First-principles data

Compound; Space group; Functional; Cell volume V [Å³]; Number of formula units Z
CdHgSTe; P4/mmm; RPBE; 105.0; 1